First-principles data

Compound	Functional	Remark	Result	experiment
SrTiO₃ (110) [Pm3̄m] on top of Gd₂O₃ (110) [Ia3̄]	r2SCAN+rVV10	-	interfacial work of separation 1.30 J/m²; shortest nearest-neighbour distance across the interface 2.20 Å; interface dipole potential 1.89 eV	-
ZrO₂ (111̄) [P2₁/c] on top of V₂O₅ (001) [P2₁/m]	r2SCAN+rVV10	-	interfacial work of separation 0.52 J/m²; shortest nearest-neighbour distance across the interface 2.32 Å; interface dipole potential -0.31 eV	-
Fd-3m TiW(100) [bcc (100)] on Pm-3m RuAl(100)	r2SCAN+rVV10	-	interfacial work of separation 6.00 J/m²; shortest nearest-neighbour distance across the interface 2.22 Å; contact potential across the interface -0.547 eV	-
Fddd BaAu2P4(011) on I41/amd ZrSiO4(100)	r2SCAN+rVV10	-	interfacial work of separation 0.89 J/m²; shortest nearest-neighbour distance across the interface 2.64 Å; interface dipole potential -0.24 eV	-
ZrSi₂ (010) [Cmcm] on top of LaPt₂ (100) [Fd3̄m]	r2SCAN+rVV10	-	interfacial work of separation 3.33 J/m²; shortest nearest-neighbour distance across the interface 2.38 Å; contact potential across the interface 1.44 eV	-
CaF₂ (110) [Fm3̄m] on top of SiGe (110) [F4̄3m]	r2SCAN+rVV10	-	interfacial work of separation 0.887 J/m²; shortest nearest-neighbour distance across the interface 1.78 Å; interface dipole potential -3.21 eV	-
V₂GaC (0001) [P6₃/mmc] on top of Au (111) [Fm3̄m]	r2SCAN+rVV10	-	interfacial work of separation 4.44 J/m²; shortest nearest-neighbour distance across the interface 2.75 Å; contact potential across the interface -0.393 eV	-
NdHg (110) [Pm3̄m] on top of Ca₂Ga₂O₅ (010) [Ima2]	r2SCAN+rVV10	this method failed a lab check: work of separation	interfacial work of separation 2.05 J/m²	-
AlGaN₂ (110) [Pmc2₁] [wurtzite (10-10)] on top of Se (101̄0) [P3₁21], coincidence cell 2	r2SCAN+rVV10	-	interfacial work of separation 0.627 J/m²; shortest nearest-neighbour distance across the interface 2.49 Å; interface dipole potential 0.345 eV	-
SiB₃ (010) [Imma] on top of YF₃ (010) [Pnma]	r2SCAN+rVV10	-	interfacial work of separation 0.47 J/m²; shortest nearest-neighbour distance across the interface 1.77 Å; interface dipole potential 0.94 eV	-
FeSi (110) [P2₁3] on top of As₂Se₃ (010) [P2₁/c]	r2SCAN+rVV10	-	interfacial work of separation 1.13 J/m²; shortest nearest-neighbour distance across the interface 2.29 Å; interface dipole potential 0.468 eV	-
ZnPtF₆ (011̄2) [R3̄] on top of B₆O (0001) [R3̄m]	r2SCAN+rVV10	-	interfacial work of separation 1.88 J/m²; shortest nearest-neighbour distance across the interface 1.37 Å; interface dipole potential 2.75 eV	-
RbErO₂ (0001) [R3̄m] on top of GaAs (100) [F4̄3m], coincidence cell 2	r2SCAN+rVV10	-	interfacial work of separation 0.316 J/m²; shortest nearest-neighbour distance across the interface 3.70 Å; interface dipole potential -2.41 eV	-
LiF (110) (rock salt structure) covered by Pd (111)	r2SCAN+rVV10	this method failed a lab check: a work of adhesion's change between two substrates	interfacial work of separation 0.65 J/m²; work of adhesion (capped at twice the metal surface energy) 0.65 J/m²; contact angle θ 131 degrees	-
Pt (100) [Fm3̄m] on top of BiOI (001) [P4/nmm]	r2SCAN+rVV10	this method failed a lab check: work of separation	interfacial work of separation 0.944 J/m²	-
TlI (001) [Cmcm] on top of Ag₂SiS₃ (001) [P2₁/c]	r2SCAN+rVV10	-	interfacial work of separation 0.403 J/m²; shortest nearest-neighbour distance across the interface 2.85 Å; interface dipole potential -0.428 eV	-
Cu₂SnTe₃ (010) [Imm2] on top of NbP (101) [I4₁md]	r2SCAN+rVV10	-	interfacial work of separation 1.93 J/m²; shortest nearest-neighbour distance across the interface 2.19 Å; contact potential across the interface -0.23 eV	-
KCl (100) [Fm3̄m] on top of PbS (100) [Fm3̄m]	r2SCAN+rVV10	-	interfacial work of separation 0.462 J/m²; shortest nearest-neighbour distance across the interface 3.20 Å; interface dipole potential -0.544 eV	-
BN (110) (zinc blende structure) covered by Ni (001)	r2SCAN+rVV10	this method failed its lab check	interfacial work of separation 2.29 J/m²; work of adhesion (capped at twice the metal surface energy) 2.29 J/m²; contact angle θ 102 degrees	Ni on BN (cubic): work of adhesion 0.465 J/m² (polycrystal, liquid metal, high pressure high temperature contact, from solidified droplets, wetting angle)
Fm-3m YN(100) on Fdd2 Ag2O3(010)	r2SCAN+rVV10	-	interfacial work of separation 3.49 J/m²; shortest nearest-neighbour distance across the interface 1.44 Å; interface dipole potential -2.39 eV	-
AgAlS₂ (110) [I4̄2d] on top of AuI (001) [P4₂/ncm]	r2SCAN+rVV10	-	interfacial work of separation 0.18 J/m²; shortest nearest-neighbour distance across the interface 3.33 Å; interface dipole potential 0.13 eV	-
BP (110) [F4̄3m] on top of BN (110) [F4̄3m]	r2SCAN+rVV10	-	interfacial work of separation 1.04 J/m²; shortest nearest-neighbour distance across the interface 1.70 Å; interface dipole potential 0.341 eV	-
HoMg (100) [Pm3̄m] on top of GeAsSe (001) [Pnna]	r2SCAN+rVV10	this method failed a lab check: work of separation	interfacial work of separation 3.94 J/m²	-
IrO₂ (100) [P4₂/mnm] on top of InAs (110) [F4̄3m]	r2SCAN+rVV10	this method failed a lab check: work of separation	interfacial work of separation 1.73 J/m²	-